Calculated properties

crystal & symmetry & lab value & functional & remark & result \\
\hline
triclinic C$_{10}$H$_{12}$Cl$_{2}$CuN$_{4}$O$_{2}$ & P-1, No. 2 & - & r2SCAN+rVV10 & - & energy above hull 263 meV/atom; cohesive energy 4.64 eV/atom; density 1.83 g/cm³ \\
Tl2Cu2USe4 & C2/m, no. 12 & - & r2SCAN+rVV10 & - & energy above hull 1 meV/atom; cohesive energy 4.09 eV/atom; density 8.17 g/cm³; formation energy with spin-orbit coupling -0.752 eV/atom \\
rhombohedral MnZr$_{4}$(PO$_{4}$)$_{6}$ & R-3, No. 148 & - & r2SCAN+U & - & energy above hull 2 meV/atom; density 3.30 g/cm³ \\
Pr3CBr5 & P-1 & - & r2SCAN+rVV10 & 4f levels left out & energy above hull 0.0 meV/atom; density 4.99 g/cm³ \\
orthorhombic Gd$_{2}$(CN$_{2}$)NBr & Cmmm, No. 65 & - & DFT-r2SCAN & - & energy above hull 0.0 meV/atom; cohesive energy 5.94 eV/atom; density 6.41 g/cm³ \\
monoclinic RbThSe$_{2}$Cl & P2$_{1}$/m, No. 11 & - & r2SCAN+rVV10 & - & energy above hull 62 meV/atom; cohesive energy 4.85 eV/atom; density 4.84 g/cm³; formation energy with spin-orbit coupling -2.073 eV/atom \\
defect chalcopyrite CdIn$_{2}$Te$_{4}$ & - & density 5.9 g/cm³ (defect chalcopyrite) & r2SCAN+rVV10 & - & energy above hull 0.0 meV/atom; cohesive energy 2.85 eV/atom; density 5.73 g/cm³; formation energy with spin-orbit coupling -0.468 eV/atom \\
tetragonal PuOF & P4/nmm, No. 129 & PuOF (fcc, Fm-3m): density 9.76 g/cm³ & r2SCAN+U & - & energy above hull 0.0 meV/atom; density 10.18 g/cm³ \\
monoclinic Ba$_{2}$CuZnFe$_{2}$F$_{14}$ & C2/c, No. 15 & - & r2SCAN+U & - & energy above hull 19 meV/atom; density 4.93 g/cm³ \\
tetragonal CrSnIrO$_{6}$ & P4$_{2}$nm, No. 102 & - & r2SCAN+U & - & energy above hull 43 meV/atom; density 7.76 g/cm³; formation energy with spin-orbit coupling -1.684 eV/atom \\
triclinic C$_{28}$H$_{32}$Br$_{2}$CuN$_{8}$O$_{2}$ & P-1, No. 2 & - & r2SCAN+rVV10 & - & energy above hull 187 meV/atom; cohesive energy 4.81 eV/atom; density 1.72 g/cm³ \\
Sr2CoWO6 & #12 & - & r2SCAN+U & - & energy above hull 0.0 meV/atom; density 6.83 g/cm³ \\